First-principles data

At the r²SCAN level, BaCoO2 (I-42d) shows a unit cell volume of 244.5 Å³ and a number of atoms in the cell of 16.
According to HSE, ordered Sr0.5Ca0.5NbNO2 (I4mm) has a unit cell volume (20 atoms) of 279.3 Å³.
According to optB88-vdW, Nb4InB2P (P-6m2) has a unit cell volume of 124.9 Å³ and a number of atoms in the cell of 8.
At the GGA-PBEsol level, Co9Cu5 (Amm2) shows a unit cell volume of 299.6 Å³ and a number of atoms in the cell of 28.
At the LDA level, Zr5NbC6 (C2/m) shows a unit cell volume (24 atoms) of 292.3 Å³.
According to r²SCAN, Cd5SeTe4 (I-4m2) has a unit cell volume of 677.9 Å³, a number of formula units Z of 2 and a volume per atom of 33.89 Å³.
According to r²SCAN, Tl2B4O5(OH)4·H2O (P-1) has a unit cell volume of 476.5 Å³ and a number of atoms in the cell of 44.
At the SCAN0 level, Mg2SeTe (I-42d) shows a unit cell volume of 467.6 Å³, a number of formula units Z of 4 and a volume per atom of 29.22 Å³.